Computed values

monoclinic NbNiSe₂ (niobium nickel selenide) (No. 14) / r2SCAN+rVV10 / ρ × λ (worst axis) 118 ×10⁻¹⁶ Ω m²
rhombohedral LaNi₃Al₉ intermetallic (No. 155) / r2SCAN / ρ × λ (worst axis) 32.7 ×10⁻¹⁶ Ω m²
tetragonal Ba₃MgAg₂ intermetallic (No. 123) / r2SCAN / ρ × λ (worst axis) 19.3 ×10⁻¹⁶ Ω m²
trigonal La₉Sn₃C₂ (lanthanum tin carbide) (No. 164) / r2SCAN / ρ × λ (worst axis) 23.3 ×10⁻¹⁶ Ω m² / degree of spin polarization of the current -14 %
tetragonal TiMnRh₄Zn₂ intermetallic (No. 123) / r2SCAN / ρ × λ (worst axis) 22.1 ×10⁻¹⁶ Ω m²
orthorhombic Ti₆Rh₅Au intermetallic (No. 71) / r2SCAN / ρ × λ (worst axis) 13.5 ×10⁻¹⁶ Ω m²
orthorhombic CaLaCuSi₃ (calcium lanthanum copper silicide) (No. 69) / r2SCAN / ρ × λ (worst axis) 41.7 ×10⁻¹⁶ Ω m²
hexagonal La₆RhAl₂ intermetallic (No. 189) / r2SCAN / ρ × λ (worst axis) 49.9 ×10⁻¹⁶ Ω m²
PdPtAgZn (P4mm) / r2SCAN / ρ × λ (worst axis) 10.3 ×10⁻¹⁶ Ω m²
trigonal Mg₃Pd₂Zn₂Ga₄ intermetallic (No. 164) / r2SCAN / ρ × λ (worst axis) 13.4 ×10⁻¹⁶ Ω m²
BaN (C2/m) / r2SCAN+rVV10 / ρ × λ (worst axis) 128 ×10⁻¹⁶ Ω m² / degree of spin polarization of the current -1 %
tetragonal GdPt₂InSi (gadolinium platinum indium silicide) (No. 129) / r2SCAN / ρ × λ (worst axis) 19.1 ×10⁻¹⁶ Ω m²
tetragonal TiPt₅Sb (titanium platinum antimonide) (No. 123) / r2SCAN / ρ × λ (worst axis) 16.3 ×10⁻¹⁶ Ω m²
BaCa4Pd2 (Ima2) / r2SCAN / ρ × λ (worst axis) 60.4 ×10⁻¹⁶ Ω m²
tetragonal Y₂MgSe₃ (yttrium magnesium selenide) (No. 139) / r2SCAN / ρ × λ (worst axis) 361 ×10⁻¹⁶ Ω m²
NiAg3Al6 (Pnnm) / r2SCAN / ρ × λ (worst axis) 24.1 ×10⁻¹⁶ Ω m²
Ti5Mn4Ga (P4/mmm) / r2SCAN / ρ × λ (worst axis) 39.6 ×10⁻¹⁶ Ω m² / degree of spin polarization of the current -19 %
trigonal Y₂RhGa₆ intermetallic (No. 164) / r2SCAN / ρ × λ (worst axis) 14.6 ×10⁻¹⁶ Ω m²
monoclinic NbNi₆Cu₅ intermetallic (No. 10) / r2SCAN / ρ × λ (worst axis) 22.5 ×10⁻¹⁶ Ω m²
CaAu2BiSb (P21/m) / r2SCAN+rVV10 / ρ × λ (worst axis) 120 ×10⁻¹⁶ Ω m²
monoclinic Y₂IrCu₂ intermetallic (No. 15) / r2SCAN / ρ × λ (worst axis) 37.0 ×10⁻¹⁶ Ω m²
orthorhombic ordered Sr₀.₅Ca₀.₅Ge (No. 26) / r2SCAN / ρ × λ (worst axis) 60.2 ×10⁻¹⁶ Ω m²
orthorhombic Sr₂Pd₅In₄ intermetallic (No. 69) / r2SCAN / ρ × λ (worst axis) 32.6 ×10⁻¹⁶ Ω m²
tetragonal Ti₄TaBi₂ intermetallic (No. 140) / r2SCAN / ρ × λ (worst axis) 51.3 ×10⁻¹⁶ Ω m² / degree of spin polarization of the current -13 %